We ran r2SCAN+rVV10 on Ba4(Se2)(SeH)2F4 (I4/mmm) and found that its cell volume V (Z = 2) is 637.0 Å³ and its volume per atom is 22.75 Å³.